Computed values

[r2SCAN] gadolinium platinum germanide (GdPtGe) [Pnma, #62]: mean Bader basin volume (Gd) = 16.7 Å³, mean Bader basin volume (Pt) = 24.6 Å³, mean Bader basin volume (Ge) = 18.0 Å³
[r2SCAN] intermetallic ZrMnPt₂ [I4/mmm, #139]: mean Bader basin volume (Zr) = 12.3 Å³, mean Bader basin volume (Mn) = 11.6 Å³, mean Bader basin volume (Pt) = 21.1 Å³
[r2SCAN+rVV10] Cs₄AgI₂Cl [P2/m, #10]: mean Bader basin volume (Cs) = 42.4 Å³, mean Bader basin volume (Ag) = 54.2 Å³, mean Bader basin volume (I) = 63.5 Å³, mean Bader basin volume (Cl) = 42.7 Å³
[r2SCAN] Nb2PdSi2 [C2/m]: mean Bader basin volume (Nb) = 14.9 Å³, mean Bader basin volume (Pd) = 17.6 Å³, mean Bader basin volume (Si) = 14.7 Å³
[r2SCAN] ordered Ba₀.₇₅Ca₀.₂₅Zn₂ [P3m1, #156]: mean Bader basin volume (Ba) = 27.4 Å³, mean Bader basin volume (Ca) = 16.6 Å³, mean Bader basin volume (Zn) = 23.2 Å³
[r2SCAN+rVV10] Sr2ZnSbAs [Cmc21]: mean Bader basin volume (Sr) = 20.6 Å³, mean Bader basin volume (Zn) = 19.8 Å³, mean Bader basin volume (Sb) = 48.4 Å³, mean Bader basin volume (As) = 38.9 Å³
[r2SCAN] strontium rhodium palladium germanide (SrRhPdGe₂) [P4/nmm, #129]: mean Bader basin volume (Sr) = 17.7 Å³, mean Bader basin volume (Rh) = 20.2 Å³, mean Bader basin volume (Pd) = 21.9 Å³, mean Bader basin volume (Ge) = 18.2 Å³
[r2SCAN] Ba₂ScCmO₆ [Fm3̄m, #225]: mean Bader basin volume (Ba) = 23.1 Å³, mean Bader basin volume (Sc) = 8.2 Å³, mean Bader basin volume (Cm) = 13.9 Å³, mean Bader basin volume (O) = 14.0 Å³
[r2SCAN+rVV10] cesium protactinium telluride (Cs₃PaTe₈) [I4̄2m, #121]: mean Bader basin volume (Cs) = 40.8 Å³, mean Bader basin volume (Pa) = 21.4 Å³, mean Bader basin volume (Te) = 47.6 Å³
[r2SCAN] manganese palladium arsenide (MnPdAs₂) [Pmn2₁, #31]: mean Bader basin volume (Mn) = 11.5 Å³, mean Bader basin volume (Pd) = 16.8 Å³, mean Bader basin volume (As) = 20.5 Å³
[r2SCAN] CsSnBO₃ [P2₁3, #198]: mean Bader basin volume (Cs) = 39.9 Å³, mean Bader basin volume (Sn) = 28.5 Å³, mean Bader basin volume (B) = 1.7 Å³, mean Bader basin volume (O) = 18.2 Å³
[r2SCAN+rVV10] C₁₂H₈Cl₂N₂O₅ [P1̄, #2]: mean Bader basin volume (C) = 9.3 Å³, mean Bader basin volume (H) = 4.7 Å³, mean Bader basin volume (O) = 15.8 Å³, mean Bader basin volume (N) = 10.6 Å³, mean Bader basin volume (Cl) = 28.1 Å³
[r2SCAN] barium tantalum oxide (Ba₄Ta₂O₉) [P6₃/m, #176]: mean Bader basin volume (Ba) = 25.4 Å³, mean Bader basin volume (Ta) = 9.4 Å³, mean Bader basin volume (O) = 16.2 Å³
[r2SCAN+rVV10] C₁₇H₁₂I₂N₂O₂ [C2, #5]: mean Bader basin volume (C) = 9.8 Å³, mean Bader basin volume (H) = 6.0 Å³, mean Bader basin volume (O) = 18.5 Å³, mean Bader basin volume (N) = 11.1 Å³, mean Bader basin volume (I) = 44.4 Å³
[r2SCAN] Hg₃(AsO₄)Br [P2₁3, #198]: mean Bader basin volume (Hg) = 20.6 Å³, mean Bader basin volume (As) = 7.7 Å³, mean Bader basin volume (O) = 14.0 Å³, mean Bader basin volume (Br) = 29.5 Å³
[r2SCAN+U] barium magnesium molybdenum oxide (Ba₃MgMo₂O₉) [C2, #5]: mean Bader basin volume (Ba) = 21.1 Å³, mean Bader basin volume (Mg) = 4.7 Å³, mean Bader basin volume (Mo) = 9.3 Å³, mean Bader basin volume (O) = 12.8 Å³
[r2SCAN+rVV10] C₄H₁₀Hg₂O₆P₂ [P2₁/c, #14]: mean Bader basin volume (Hg) = 24.0 Å³, mean Bader basin volume (H) = 5.5 Å³, mean Bader basin volume (C) = 9.2 Å³, mean Bader basin volume (P) = 3.5 Å³, mean Bader basin volume (O) = 16.5 Å³
[r2SCAN] potassium thallium yttrium fluoride (K₂TlYF₆) [R3, #146]: mean Bader basin volume (K) = 20.5 Å³, mean Bader basin volume (Tl) = 31.6 Å³, mean Bader basin volume (Y) = 12.6 Å³, mean Bader basin volume (F) = 18.7 Å³
[r2SCAN+rVV10] La6Si2SbTe3 [C2/m]: mean Bader basin volume (La) = 24.4 Å³, mean Bader basin volume (Si) = 38.2 Å³, mean Bader basin volume (Sb) = 42.9 Å³, mean Bader basin volume (Te) = 43.7 Å³
[r2SCAN] Zr4FePt [I422]: mean Bader basin volume (Zr) = 18.6 Å³, mean Bader basin volume (Fe) = 18.8 Å³, mean Bader basin volume (Pt) = 25.9 Å³
[r2SCAN] TaNb₄Se₂S₂ [C2/m, #12]: mean Bader basin volume (Ta) = 15.6 Å³, mean Bader basin volume (Nb) = 14.6 Å³, mean Bader basin volume (Se) = 23.9 Å³, mean Bader basin volume (S) = 20.2 Å³
[r2SCAN+rVV10] RbSrAsS₄ [P2₁/m, #11]: mean Bader basin volume (Rb) = 28.2 Å³, mean Bader basin volume (Sr) = 19.0 Å³, mean Bader basin volume (As) = 13.8 Å³, mean Bader basin volume (S) = 33.3 Å³
[r2SCAN] strontium gold oxide (Sr₄AuO₆) [R3̄c, #167]: mean Bader basin volume (Sr) = 16.6 Å³, mean Bader basin volume (Au) = 13.3 Å³, mean Bader basin volume (O) = 14.7 Å³
[r2SCAN] intermetallic W₂Cu₃Ga₈ [I4̄3d, #220]: mean Bader basin volume (W) = 17.2 Å³, mean Bader basin volume (Cu) = 13.9 Å³, mean Bader basin volume (Ga) = 16.9 Å³
[r2SCAN] CaRu4B4 [P42/n]: mean Bader basin volume (Ca) = 12.8 Å³, mean Bader basin volume (Ru) = 15.6 Å³, mean Bader basin volume (B) = 8.9 Å³
[r2SCAN] palladium platinum selenide (Pd₂PtSe₄) [Imma, #74]: mean Bader basin volume (Pd) = 19.3 Å³, mean Bader basin volume (Pt) = 17.9 Å³, mean Bader basin volume (Se) = 22.6 Å³
[r2SCAN+U] AgV₂(P₂O₇)₂ [P1̄, #2]: mean Bader basin volume (Ag) = 21.7 Å³, mean Bader basin volume (V) = 7.3 Å³, mean Bader basin volume (P) = 2.8 Å³, mean Bader basin volume (O) = 14.9 Å³
[r2SCAN+rVV10] palladium vanadium selenide (PdVSe₅) [Cmcm, #63]: mean Bader basin volume (Pd) = 15.9 Å³, mean Bader basin volume (V) = 9.2 Å³, mean Bader basin volume (Se) = 24.7 Å³
[r2SCAN] thallium bismuth cadmium oxide (TlBiCd₂O₆) [P2₁/c, #14]: mean Bader basin volume (Tl) = 15.3 Å³, mean Bader basin volume (Bi) = 12.5 Å³, mean Bader basin volume (Cd) = 14.7 Å³, mean Bader basin volume (O) = 12.9 Å³
[r2SCAN+rVV10] PdTeI [P42/mmc]: mean Bader basin volume (Pd) = 17.9 Å³, mean Bader basin volume (Te) = 29.7 Å³, mean Bader basin volume (I) = 40.3 Å³
[r2SCAN+U] epsilon-FeO(OH) [Pmn21]: mean Bader basin volume (Fe) = 7.7 Å³, mean Bader basin volume (O) = 12.2 Å³, mean Bader basin volume (H) = 1.3 Å³
[r2SCAN+U] C₁₆H₁₂N₄O₂₂Rb₂U [P1̄, #2]: mean Bader basin volume (Rb) = 27.2 Å³, mean Bader basin volume (U) = 14.9 Å³, mean Bader basin volume (C) = 6.2 Å³, mean Bader basin volume (O) = 17.6 Å³, mean Bader basin volume (N) = 14.2 Å³, mean Bader basin volume (H) = 1.7 Å³